First-principles data

When ScNi2Pt (space group P4/mmm) is calculated with r²SCAN, the unit cell volume (Z = 1) is 54.44 Å³.
When Tm2In (space group I4/mmm) is calculated with r²SCAN, the unit cell volume (6 atoms) is 162.7 Å³.
We ran r2SCAN+D4 on MgSb2Te4 (space group R-3m) and found that its cell volume (hexagonal axes) is 666.1 Å³, its number of atoms in the cell is 21 and its volume per atom is 31.72 Å³.
When Tb6Dy3Tm2Th (space group C2/m) is calculated with r²SCAN, the unit-cell volume is 761.8 Å³, the number of formula units Z is 2 and the volume per atom is 31.74 Å³.
We ran r²SCAN on ZrSnN2 (space group R3m) and found that its unit cell volume (hexagonal axes, Z = 3) is 198.5 Å³.
When delafossite CuInO2 (space group R-3m) is calculated with LDA, the unit-cell volume (hexagonal axes) is 158.4 Å³, the number of atoms in the cell is 12 and the volume per atom is 13.20 Å³.
When Pb2SnO4 (space group I4/mmm) is calculated with MACE-MPA-0 (machine-learned potential), the volume of the unit cell is 219.6 Å³ and the number of atoms in the cell is 14.
We ran rVV10 on TaVSn2S6TeSe (space group P3m1) and found that its unit-cell volume is 277.9 Å³ and its number of formula units Z is 1.
When AgZn2AlO4 (space group I-42m) is calculated with r²SCAN, the unit cell volume is 193.8 Å³ and the number of atoms in the cell is 16.
We ran SCAN on RuPt2Ni (space group P4/mmm) and found that its unit-cell volume (4 atoms) is 53.25 Å³.
When TeSe5 (space group P1) is calculated with PBE (remark: doubtful: it relaxed to a cell whose proportions differ from the given one's by over 8%), the cell volume (Z = 1) is 181.1 Å³.
We ran r²SCAN on Fe4CoPt3B4 (space group Amm2) and found that its conventional cell volume is 250.8 Å³ and its number of formula units Z is 2.
We ran WC on RbSrSb (space group P4/nmm) and found that its conventional cell volume (Z = 2) is 266.6 Å³.
We ran EAM (force field) on γ′-Ni3Al (space group Pm-3m) and found that its cell volume V is 48.47 Å³, its number of formula units Z is 1 and its volume per atom is 12.12 Å³.
We ran PBEsol on tetragonal PbTiO3 (remark: doubtful: it relaxed to a cell whose proportions differ from the given one's by over 8%) and found that its cell volume (Z = 1) is 62.93 Å³.
When MgHg2Zn2Se5 (space group I-4m2) is calculated with r²SCAN, the volume of the unit cell (20 atoms) is 520.5 Å³.